Computed values

| Compound | Symmetry | System | Method | Average volume per atom [Å^3/atom] |
|---|---|---|---|---|
| C6H8I4Hg2N2 | P-1 | - | PET-MAD-S 1.6+D3(BJ) (machine-learned potential) | 17.7 |
| C9H6N2O | P-1 | - | r²SCAN+rVV10 | 10.6 |
| NiPt | #1 | - | r²SCAN | 13.3 |
| Pd₄AgGaP | #123 | - | PET-OMat-S (machine-learned potential) | 15.5 |
| SrCa₄Mg | #123 | - | LDA | 36.9 |
| CaPd₂In₅ | #71 | - | r²SCAN | 22.9 |
| Zr₅FeAu₂ | #55 | - | r²SCAN | 20.4 |
| InGa₃P₂As₂ | #156 | under an applied pressure of 4 GPa | GGA-PBEsol | 21.6 |